First-principles data

compound; space group; functional; average longitudinal optical (LO) phonon energy [meV]
TaMnCoAl; F-43m; r2SCAN meta-GGA; 40